Simulation summary

When Fe$_{2}$PdAg (P4/nmm, #129) is calculated with r²SCAN, the unit cell volume (Z = 2) is 112.5 Å³ and the volume per atom is 14.06 Å³.
When HfCoNi3Ga3 (I212121) is calculated with r²SCAN, the unit cell volume is 407.8 Å³ and the number of formula units Z is 4.
We ran r2SCAN+D4 on V2O5 (I4/m) and found that its unit cell volume (Z = 16) is 1653 Å³.
We ran r²SCAN on BiAlO$_{3}$ (P2$_{1}$/c, #14) and found that its unit cell volume (20 atoms) is 277.4 Å³ and its volume per atom is 13.87 Å³.